First-principles data

formula & space group & system & theory & calculated band gap [eV] \\
\hline
monoclinic TaPtS2Se2 & C2/m, No. 12 & fixed HfTaS2Se2 cell & rev-vdW-DF2 & 0.00 \\